First-principles data

BaFe2Te3 (Cmcm) by PET-OMat-S (machine-learned potential) => conventional cell volume (24 atoms) 712.5 Å³
In5AlP4Sb2 (Pm) by PBEsol => volume of the conventional unit cell 329.1 Å³, number of atoms in the cell 12
CaC2-type lanthanum dicarbide by PBEsol => unit-cell volume (6 atoms) 98.90 Å³
HfZr2N3 (I4/mmm) by PBE => unit-cell volume 143.8 Å³, number of formula units Z 2
NbZrSi2O8 (I-4) by MACE-MPA-0 (machine-learned potential) => volume of the conventional unit cell (24 atoms) 239.3 Å³
Nb3WRe (Cmcm) by r²SCAN => unit cell volume 335.6 Å³, number of formula units Z 4
Cs4CdZnGe2 (C2/m) by PBEsol => unit cell volume 610.7 Å³, number of formula units Z 2
TiTaCo2Al2 (Pm) by PET-OMat-S (machine-learned potential) => unit cell volume (6 atoms) 84.54 Å³
SrCaNi2As2 (P-3m1) by r²SCAN => cell volume V 122.3 Å³, number of formula units Z 1, volume per atom 20.39 Å³
LaCo2Ga5 (Immm) by r²SCAN => cell volume 268.8 Å³, number of formula units Z 2
IrGaO4 (I41md) by r2SCAN+D3(BJ)-ATM+SOC => volume of the conventional unit cell 246.0 Å³, number of formula units Z 4, volume per atom 10.25 Å³
vulcanite copper monotelluride by r2SCAN+rVV10 => cell volume 90.84 Å³, number of formula units Z 2, volume per atom 22.71 Å³
CaAcSi (P63/mmc) by r²SCAN => unit cell volume (6 atoms) 177.6 Å³, volume per atom 29.60 Å³
Ge7SiC8 (R3m) by rev-vdW-DF2 => cell volume (hexagonal axes) 599.6 Å³, number of formula units Z 3
Os4Cd3Si3 (C2/m) by LDA => conventional cell volume (20 atoms) 292.4 Å³, volume per atom 14.62 Å³
Li3Ni4TiO8 (C2/m) by r²SCAN => cell volume V 279.7 Å³, number of atoms in the cell 32
cadmium perrhenate (P-3m1) by r²SCAN => unit cell volume 199.9 Å³, number of atoms in the cell 11
Sr3Ga2SnSi (Imm2) by HSE06 => unit-cell volume 407.7 Å³, number of formula units Z 2, volume per atom 29.12 Å³
Pd3Au5 (Cmmm) by r²SCAN => volume of the unit cell (Z = 2) 263.8 Å³, volume per atom 16.49 Å³
TiCoGeH (P4/nmm) by r²SCAN => unit-cell volume (Z = 2) 85.60 Å³
Sc2PbSnO6 (R3) by LDA => unit cell volume (hexagonal axes, Z = 3) 380.6 Å³
Ir2RhNi (I-4m2) by PET-OMat-S (machine-learned potential) => volume of the conventional unit cell 108.1 Å³, number of formula units Z 2
GaB4N3Sb2 (R3m) by PBEsol => cell volume V (hexagonal axes, 30 atoms) 352.2 Å³
Mn2Zn2N (P4/mmm) by WC => unit-cell volume (5 atoms) 61.02 Å³
CdZnO2 (I41/amd) by SevenNet-0 (machine-learned potential) => volume of the unit cell 192.4 Å³, number of atoms in the cell 16, volume per atom 12.02 Å³
cubic BaZrO3 (Pm-3m) by PBEsol => unit-cell volume (Z = 1) 73.07 Å³
SrMgGe2O6 (C2/c) by HSE06 => volume of the unit cell (40 atoms) 503.2 Å³
ZrMoNi6 (Pmm2) by EAM (force field) => cell volume V 97.76 Å³, number of formula units Z 1
Ti4TaC4 (I4/m) by r²SCAN => unit-cell volume 205.9 Å³, number of formula units Z 2
Ba3RhN3 (Cmcm) by PBEsol => cell volume V 569.0 Å³, number of formula units Z 4, volume per atom 20.32 Å³
KNaTa2O6 (P4/mmm) by PBE => unit cell volume 128.4 Å³, number of atoms in the cell 10, volume per atom 12.84 Å³
MgSnZn4O6 (P3) by SevenNet-l3i5 (machine-learned potential) => cell volume V (12 atoms) 162.0 Å³